Calculated properties

Formula & Symmetry & System & Functional & Upper cut-off frequency enclosing 50% of the integrated spectral thermal conductivity κ(ω) for 100 nm grains [cm^-1] & Upper cut-off frequency enclosing 90% of the integrated spectral thermal conductivity κ(ω) for 100 nm grains [cm^-1] \\
\hline
CaF2 & Fm-3m & at 300 K & r²SCAN & 161 & 281 \\
zinc silicon arsenide & #160 & evaluated at temperature T = 600 K & r²SCAN & 70 & 146 \\
barium squarate & #140 & evaluated at temperature T = 300 K & r²SCAN & 57 & 133 \\
ZrTiS6 & Pm & at 600 K & r2SCAN+rVV10 & 74 & 167 \\